[rMS-RPBEl] Ti4N3 in Cmmm: unit cell volume (Z = 2) = 152.2 Å³
[DFT (PBEsol)] CrGe in No. 191: unit cell volume = 87.84 Å³, number of formula units Z = 3
[HSE06 hybrid DFT] Mg3ZnS4 in Pmn21: unit cell volume = 352.3 Å³, number of atoms in the cell = 16, volume per atom = 22.02 Å³
[r2SCAN meta-GGA] LiHoIn2 in No. 225: unit cell volume (16 atoms) = 371.8 Å³
[SCAN] ZrNbAl in No. 129: unit cell volume = 115.7 Å³, number of formula units Z = 2, volume per atom = 19.29 Å³
[rev-vdW-DF2] NbSnSe4 in No. 12: unit cell volume (Z = 2) = 293.8 Å³
[HISS] Au3Sn2In in No. 187: unit cell volume (6 atoms) = 134.8 Å³, volume per atom = 22.47 Å³
[r2SCAN meta-GGA] SrAc2S4 in Cmcm: unit cell volume = 854.3 Å³, number of atoms in the cell = 28
[r2SCAN+rVV10] KAg in No. 225: unit cell volume = 315.1 Å³, number of formula units Z = 4, volume per atom = 39.39 Å³
[r2SCAN meta-GGA] Y2Zr3IrPt2 in No. 63: unit cell volume (Z = 4) = 674.9 Å³, volume per atom = 21.09 Å³
[r2SCAN meta-GGA] Al2WO5 in P4/mmm: unit cell volume = 89.28 Å³, number of formula units Z = 1
[r2SCAN meta-GGA] Rb8Li8Mg7RuO16 in Cm: unit cell volume (80 atoms) = 1132 Å³, volume per atom = 14.15 Å³
[r2SCAN+rVV10] Sc4BiAs3 in No. 221: unit cell volume (8 atoms) = 176.0 Å³
[PET-OMAD-S (machine-learned potential)] NaMg2InS4 in No. 121: unit cell volume (Z = 2) = 390.0 Å³
[PET-MAD-S 1.6 (machine-learned potential)] NbTa2W3 in No. 38: unit cell volume (Z = 2) = 203.1 Å³, volume per atom = 16.93 Å³
[PBE0] EuAuSb in No. 194: unit cell volume (6 atoms) = 165.2 Å³
[r2SCAN+rVV10] Cs3Pm2AcTe6 in No. 12: unit cell volume = 1014 Å³, number of formula units Z = 2, volume per atom = 42.26 Å³
[r2SCAN meta-GGA] Fe3InTe3 in No. 12: unit cell volume (28 atoms) = 660.5 Å³
[DFT (PBEsol)] YGaN2 in P3m1: unit cell volume (Z = 1) = 58.48 Å³, volume per atom = 14.62 Å³
[SevenNet-l3i5 (machine-learned potential)] LiAgHgSiTe4 in No. 7: unit cell volume (Z = 2) = 510.9 Å³
[PET-OMat-S (machine-learned potential)] IrRu in No. 141: unit cell volume = 113.0 Å³, number of atoms in the cell = 8
[r2SCAN meta-GGA] ZnGa2O4 in No. 74: unit cell volume (Z = 4) = 287.2 Å³, volume per atom = 10.26 Å³
[MACE-MPA-0 (machine-learned potential)] ZnHgGe2P2As2 in No. 1: unit cell volume = 184.9 Å³, number of atoms in the cell = 8
[MACE-MPA-0 (machine-learned potential)] CuCd2GaTe4 in No. 8: unit cell volume (16 atoms) = 521.4 Å³, volume per atom = 32.59 Å³
[r2SCAN+D3(BJ)] TiW3S5Te3 in P3m1: unit cell volume (Z = 1) = 248.6 Å³
[N12] Hf5ZrS3 in No. 146: unit cell volume (hexagonal axes) = 503.4 Å³, number of atoms in the cell = 27
[r2SCAN+rVV10] Cs4La3BiS8 in No. 166: unit cell volume (hexagonal axes, 48 atoms) = 1524 Å³
[N12] AgZn2GaTe4 in No. 121: unit cell volume = 467.6 Å³, number of atoms in the cell = 16
[r2SCAN meta-GGA] Ge3WN4 in No. 156: unit cell volume (8 atoms) = 105.8 Å³, volume per atom = 13.23 Å³
[r2SCAN meta-GGA] Ta3NbTc4 in Im-3m: unit cell volume = 255.4 Å³, number of atoms in the cell = 16
[DFT (PBE)] PbSe2O5 in No. 14: unit cell volume = 523.8 Å³, number of formula units Z = 4
[DFT (PBEsol)] SrHfSi2O7 in No. 63: unit cell volume (44 atoms) = 567.3 Å³